DFT results

K2Mn2Nb4O13 in C2/m, #12 | PBE+U | net magnetic moment 0.00 μB/formula unit
K2ReF4Cl2 in P4/mmm, #123 | r2SCAN (remark: another spin order may be lower) | total magnetic moment 3.56 μB per formula unit
SnFeH in Pmma, #51 | PBEsol (remark: another spin order may be lower) | total magnetic moment 0.99 μB per formula unit
RbCuC2 in P6_3/mmc, #194 | HSE06 | net moment 0.00 μB/formula unit
Li5InSe4 in P2_1/m, #11 | r2SCAN | total spin moment per formula unit 0.00 μB
Y2Fe2C3 in C2/m, #12 | r2SCAN | net magnetic moment 0.00 μB/formula unit
Co3Pt in Pmmn | r2SCAN | net magnetic moment 6.03 μB per formula unit
YGaMoO6 in Pc, #7 | r2SCAN | magnetic moment 0.00 μB/formula unit
tetratitanium heptaoxide (Ti4O7) in P-1, #2 | rev-vdW-DF2 | net moment per formula unit 0.78 μB
HgBeS2 in Pna2_1, #33 | r2SCAN+rVV10 | total magnetic moment 0.00 μB per formula unit
In2Cr3O12 in P213 | r2SCAN | net magnetic moment 0.00 μB per formula unit
filled skutterudite CeRu4P12 | r2SCAN | net magnetic moment 0.00 μB per formula unit
NbRe2Se2Te4 in P3m1 | rVV10 (remark: another spin order may be lower) | net magnetic moment 1.12 μB/formula unit
V5As3 in Pnma | r2SCAN+rVV10 | net magnetic moment 1.98 μB/formula unit
SiH3 in P2_1/c, #14 | r2SCAN+D3 | magnetic moment per formula unit 0.00 μB
Na4MgW3O12 in Cc | r2SCAN+rVV10 | total magnetic moment 0.00 μB/formula unit